Simulation summary

Mg2Sc6ON [Fm-3m, No. 225] was studied in r2SCAN, where its reflectivity at 450 nm equals 39 %, its reflectivity at 550 nm equals 49 %, its reflectivity at 633 nm equals 46 % and its reflectivity at 650 nm equals 45 %.